Calculated properties

PSN [Cm]
functional: r²SCAN+rVV10
unit cell volume (20 atoms): 274.6 Å³
volume per atom: 13.73 Å³

Ce₈BiTh₃O₂₄ [P-3m1]
functional: DFT (r2SCAN)
unit cell volume: 495.4 Å³
number of formula units Z: 1

Sr2Mg2CdAgSn4 [C222]
functional: DFT (r2SCAN)
unit cell volume: 546.3 Å³
number of formula units Z: 2
volume per atom: 27.32 Å³

FeSb₂O₄ [P4₂/mbc]
functional: r²SCAN+U
unit cell volume (28 atoms): 447.2 Å³

β-brass (CuZn) [Pm-3m]
functional: DFT (r2SCAN)
unit cell volume (2 atoms): 24.90 Å³

WPo₃O₉ [P6₃]
functional: r²SCAN+rVV10
unit cell volume: 339.8 Å³
number of atoms in the cell: 26
volume per atom: 13.07 Å³

ordered TiNiGe₀.₂₅Si₀.₇₅ [Pm]
functional: DFT (PBEsol)
unit cell volume: 155.8 Å³
number of atoms in the cell: 12

ZrBe₂Si₂ [P-3m1]
functional: DFT (r2SCAN)
unit cell volume: 73.75 Å³
number of atoms in the cell: 5

TiMo3V2N6 [P3m1]
functional: DFT (PBEsol)
unit cell volume: 111.2 Å³
number of atoms in the cell: 12

NbCuBe₄ [F-43m]
functional: DFT (r2SCAN)
unit cell volume (Z = 4): 249.1 Å³

stannite-type Cu₂HgSiTe₄
functional: DFT (r2SCAN)
unit cell volume (16 atoms): 448.1 Å³

Zr3AsTe3 [P21/m]
functional: DFT (PBEsol)
unit cell volume (14 atoms): 348.6 Å³

Pr₅Ru₂O₁₂ [C2/m]
functional: DFT (r2SCAN)
unit cell volume: 566.2 Å³
number of formula units Z: 2

1T-RhTe2 [P-3m1]
functional: DFT (PBE)
unit cell volume: 78.52 Å³
number of atoms in the cell: 3
volume per atom: 26.17 Å³

RuSi₂ [Fm-3m]
functional: DFT (PBE)
unit cell volume (Z = 4): 183.9 Å³
volume per atom: 15.32 Å³

Ca3Cu3Ge4 [Cmcm]
functional: DFT (r2SCAN)
unit cell volume (Z = 4): 798.8 Å³

Zr₃SiO₈ [P2/m]
functional: DFT (r2SCAN)
unit cell volume: 139.3 Å³
number of atoms in the cell: 12
volume per atom: 11.61 Å³

SrPbTi₂O₆ [Fm-3m]
functional: DFT (PBE)
unit cell volume (40 atoms): 495.1 Å³
volume per atom: 12.38 Å³

GaAl₂Bi₃ [Imm2]
functional: r²SCAN+rVV10
unit cell volume: 381.0 Å³
number of atoms in the cell: 12

LiCuF₂ [P4/mmm]
functional: SevenNet-l3i5 (machine-learned potential)
remark: doubtful: it relaxed to a cell whose proportions differ from the given one's by over 8%
unit cell volume: 43.04 Å³
number of atoms in the cell: 4
volume per atom: 10.76 Å³

Gd₂Au₂Pb [P4/mbm]
functional: PBE+U
unit cell volume: 252.5 Å³
number of atoms in the cell: 10

MoPt₂ [Immm]
functional: EAM (force field)
unit cell volume: 92.40 Å³
number of atoms in the cell: 6
volume per atom: 15.40 Å³

BaS2 [I4/mcm]
functional: DFT (r2SCAN)
unit cell volume (12 atoms): 332.3 Å³

CaGa₂AsPO₇ [R3]
functional: hybrid DFT (HSE06)
unit cell volume (hexagonal axes): 543.7 Å³
number of formula units Z: 3